{"formula": "Cd₃SnSe₂Te₂", "sg": "R3m", "xc": "DFT (r2SCAN)", "V/N [Å³ per atom]": 26.5}